DFT results

Formula; Symmetry; System; Theory; Remark; Result
beta-Ga2O3; C2/m; Cl on O's site next to N on O's site; PBE0; -; "pair binding energy (positive = bound) for Cl_O^{•} + N_O^{•} -> (Cl_O-N_O)^{••} -0.26 eV; pair binding energy (positive = bound) for Cl_O^{•} + N_O^{×} -> (Cl_O-N_O)^{•} 0.05 eV; pair binding energy (positive = bound) for Cl_O^{•} + N_O′ -> (Cl_O-N_O)^{×} 0.68 eV"
LiSrAs; Pnma; -; HSE06+SOC; -; "Seebeck coefficient along a at zero doping and T = 900 K 318 μV K⁻¹; S_b (undoped, 900 K) -436 μV K⁻¹; Seebeck coefficient S_c of the undoped material at 900 K 170 μV K⁻¹"
Sr2Cu7O9; P42/mmc; -; HSE; -; volume 11.5 Å³ per atom
disilicon dinitride oxide (Si2N2O); Cmc21; oxygen antisite on the nitrogen site complexed with a silicon vacancy; HSE; "O_N–v_Si can rearrange into a lower defect; v_Si can rearrange into a lower defect"; "pair binding energy (positive = bound) for O_N^{•} + V_Si^{×} -> (O_N-V_Si)^{•} 1.75 eV; pair binding energy (positive = bound) for O_N^{•} + V_Si′ -> (O_N-V_Si)^{×} 3.29 eV"
GeC2N2S2; P-1; on the lattice of SnC2N2S2; rVV10; without LO-TO splitting; top zone-centre optical mode 2063 cm^-1
ScCu6In6; Immm; -; r²SCAN; -; "occupation n_3d per Sc atom 2.0; occupied Sc 3d band centre relative to E_F -1.65 eV; occupation n_3d per Cu atom 9.7; occupied Cu 3d band centre relative to E_F -3.39 eV; occupation n_5s per In atom 1.2; occupied In 5s band centre relative to E_F -5.99 eV"
TiMg; P4/nmm; -; GAM; -; D(E) averaged from about 0.2 eV below to about 0.2 eV above E_F 0.600 states/eV per atom
HfZrSnSe6; P312; -0.5% biaxial strain in the (0001) plane; HSE06+D3(BJ); -; theoretical band gap E_g 0.33 eV
strontium orthogermanate (Sr2GeO4); I4/mmm; at 600 K; r²SCAN; -; "κ_ph 4.7 W m-1 K-1; isotope-pure lattice thermal conductivity (LTC) 4.7 W m-1 K-1; κ_lat (grain size 100 nm) 3.6 W m-1 K-1; thermal diffusivity of the lattice 1.6 mm²/s; ρc_v 3.01 MJ/(m³ K); anharmonic phonon line width in % of frequency (heat-capacity-weighted average) 5.1"
K2Co(H2P2O7)2·2H2O; P-1; at 300 K; r2SCAN+U; -; median group speed of heat-conducting phonon modes 2.1 km s⁻¹
Sr4BiSbBr2; P2/m; -; r2SCAN shifted to the HSE06 gap+SOC; -; "theoretical absorption onset energy minus bandgap 0.18 eV; direct optical absorption onset E_onset at 10 μm⁻¹ 1.91 eV; 589 nm absorption coefficient due to k-conserving transitions 13 per μm; ideal solar cell efficiency for a 0.5 μm thick absorber with direct absorption only 25.8 %"
Pr2Te4O11; C2/c; -; r²SCAN; 4f levels left out; "band gap pressure coefficient -25.9 meV/GPa; theoretical V(dE_g/dV) 1.24 eV; bulk modulus of elasticity 47.7 GPa"
LiAuP2; Cm; -; MACE-MPA-0 (machine-learned potential); -; min. optical phonon freq. at Γ (imag. as negative) 104.9 cm^-1
CaPtGeSi2; I4mm; -; r²SCAN; -; "reflectance trough wavelength 500 nm; dip reflectance 46 %"
ScAs3Se2Te4; R3m; -; vdW-DF-cx; -; theoretical minimum vertical band gap 0.357 eV
LaPdSn; P-62m; (10-10) facet, 19.7 Å film; HSE; doubtful: it includes the strain energy of another functional's geometry; surface energy σ 1.12 J/m^2